Simulation summary

Crystal & Space group & Theory & Remark & Result \\
\hline
Cu3Na2KTe3 & P6_3/mmc & r2SCAN+rVV10 & - & unit cell volume 445.0 Å³; number of formula units Z 2; volume per atom 24.72 Å³ \\
Sn3TeO4Br2 & Amm2 & MACE-MPA-0 (machine-learned potential) & doubtful: it relaxed to a cell whose proportions differ from the given one's by over 8% & unit cell volume 426.1 Å³; number of formula units Z 2 \\
Mg6W & Fm-3m & r2SCAN meta-GGA & - & unit cell volume 611.8 Å³; number of formula units Z 4 \\
Sn3C & R-3m & DFT (PBEsol) & - & unit cell volume (hexagonal axes, 24 atoms) 538.5 Å³ \\
SrCa2Zn & P4mm & DFT-LDA & - & unit cell volume (4 atoms) 128.9 Å³ \\
Mg3Ge2ZnO6 & Pm & r2SCAN+rVV10 & - & unit cell volume 141.8 Å³; number of atoms in the cell 12 \\
AlCuAg & R3m & SevenNet-l3i5 (machine-learned potential) & - & unit cell volume (hexagonal axes) 136.3 Å³; number of atoms in the cell 9 \\
3R-molybdenum diselenide & R3m & PET-OMat-S+D3(BJ) (machine-learned potential) & - & unit cell volume (hexagonal axes) 177.4 Å³; number of formula units Z 3 \\